r2SCAN+rVV10 shifted to the HSE06 gap run on orthorhombic francium silver magnesium sulfide (FrAgMgS₂) in Cmme finished: absorption threshold for vertical transitions at α = 1 μm⁻¹ = 3.40 eV, calculated E_onset − Eg = 0.15 eV, absorption threshold for vertical transitions at α = 10 μm⁻¹ = 4.20 eV, optical absorption coefficient for vertical transitions at a wavelength of 589 nm = 0.00 per μm, theoretical maximum power conversion efficiency of a 0.5 μm thick solar cell from direct absorption = 1.8 %
r²SCAN run on monoclinic PtAg₄Au₃ intermetallic in C2/m finished: avg. Bader vol. (Pt) = 18.3 Å³, avg. Bader vol. (Ag) = 15.8 Å³, avg. Bader vol. (Au) = 18.2 Å³
r2SCAN-L run on trigonal barium calcium mercury germanide (BaCaHg₂Ge₂) in P3̄m1, 1 + 1 superlattice (remark: doubtful: it includes the strain energy of another functional's geometry) finished: ΔHf = -0.49 eV atom⁻¹
GGA-PBEsol run on tetragonal magnesium zirconium nitride (MgZr₃N₄) in I4/mmm, (100) slab, 9.0 Å film finished: D(E) averaged from about 0.2 eV below to about 0.2 eV above EF = 0.160 states/eV per atom
r2SCAN+rVV10 run on monoclinic SbI in C2/m finished: elastic shear modulus = 8 GPa, E = 20 GPa
r²SCAN run on BaGd2Sc2O7 in P42/mnm finished: n(Sc 3d) per atom summed over filled states = 1.3, occupied Sc 3d band centre relative to the VBM = -2.22 eV, n(O 2p) per atom summed over filled states = 5.0, occupied O 2p band centre relative to the VBM = -1.59 eV
r2SCAN+U run on Tutton's salt Rb₂Cr(SO₄)₂·6H₂O finished: net magnetic moment μ = 0.13 μB per atom
r²SCAN run on hexagonal lutetium nickel phosphide (LuNiP) in P6₃/mmc finished: real part of the dielectric constant at a wavelength of 633 nm = 0.28, imaginary part of the dielectric function at 633 nm = 18
r²SCAN run on Zr2W4Al3C3 in C2/c finished: avg. Bader vol. (Zr) = 14.2 Å³, avg. Bader vol. (W) = 18.8 Å³, avg. Bader vol. (Al) = 11.8 Å³, avg. Bader vol. (C) = 10.2 Å³
r²SCAN run on monoclinic Ra₂LuB₂O₆Cl in P2₁/m finished: avg. Bader vol. (Ra) = 28.2 Å³, avg. Bader vol. (Lu) = 11.8 Å³, avg. Bader vol. (B) = 1.7 Å³, avg. Bader vol. (O) = 15.4 Å³, avg. Bader vol. (Cl) = 32.9 Å³
r²SCAN run on Nb7W in I4/mmm finished: avg. Bader vol. (Nb) = 17.2 Å³, avg. Bader vol. (W) = 21.4 Å³
r²SCAN run on tetragonal YGeO in P4/nmm finished: crystal density = 5.36 g/cc, energy above the convex hull of competing phases = 95 meV/atom, E_coh per atom = 5.90 eV atom⁻¹, N(EF) = 0.24 per eV per atom
r2SCAN+rVV10 run on CuAu-type GaInAs₂ finished: per-axis rms displacement of In atoms from equilibrium at 0 K = 0.041 Å, per-axis rms displacement of Ga atoms from equilibrium at 0 K = 0.044 Å, per-axis rms displacement of As atoms from equilibrium at 0 K = 0.041 Å
r2SCAN + spin-orbit coupling run on trigonal BiGeSbO₆ in P3̄1c finished: spin splitting ΔEVB = 0.00 meV, spin-splitting coefficient αVB = 0.00 eV Å, SOC-induced conduction-band spin splitting = 0.00 meV, k-linear conduction-band spin-splitting coefficient = 0.00 eV Å
r²SCAN run on orthorhombic cobalt zirconium germanide (Co₂ZrGe) in Pnma finished: ΔHf = -0.35 eV atom⁻¹
r²SCAN run on orthorhombic Mo₃RuIrPt intermetallic in Amm2, neutral missing ruthenium atom (site 2 of 2), 36-atom cell finished: mean outward relaxation of the nearest neighbours around the defect = -0.021 Å, maximum host-atom displacement = 0.071 Å
HSE run on orthorhombic KPO₂F₂ in Pnma, (100) slab, outermost layer a half-occupied layer of F, subsurface PO₂, F, K, a half-occupied layer of F and K, from the bulk band edges finished: E_vac − E_VBM = 9.52 eV
r²SCAN run on orthorhombic Ca₄Pt₃Ag intermetallic in Pmm2 finished: width of the energy range where the principal components of Re ε differ in sign = 0.00 eV, average interband dielectric loss factor ε″ over the 800–2500 nm band = 15
r²SCAN run on Co5Si9P in P-1 finished: net magnetic moment μ = 0.00 μB per atom
HSE run on triclinic C₂₈H₂₀Cl₆FeN₄ in P1̄ finished: calculated Eg^dir = 3.14 eV, calculated fundamental gap including spin–orbit effects = 3.09 eV
r²SCAN run on Mg2Pd3Au2 in C2/m finished: real part of the dielectric constant at a wavelength of 633 nm = -5.6, imaginary part of the dielectric function at 633 nm = 13
r²SCAN run on Zr4RuRh3 in I4/mmm finished: imaginary part of the dielectric constant due to interband transitions at 0.5 eV = 71, imaginary part of the dielectric constant due to interband transitions at 0.75 eV = 38, imaginary part of the dielectric constant due to interband transitions at 1 eV = 24, imaginary part of the dielectric constant due to interband transitions at 1.25 eV = 19, imaginary part of the dielectric constant due to interband transitions at 1.5 eV = 17, imaginary part of the dielectric constant due to interband transitions at 2 eV = 14
r²SCAN run on tetragonal Ta₂W₅ intermetallic in I4/mmm finished: frequency of the lowest Γ-point optical mode (negative values denote imaginary frequencies) = 73.32 1/cm
r2SCAN+rVV10 run on monoclinic sodium samarium thulium selenide (Na₃SmTm₂Se₆) in C2/m finished: ΔHf = -1.98 eV atom⁻¹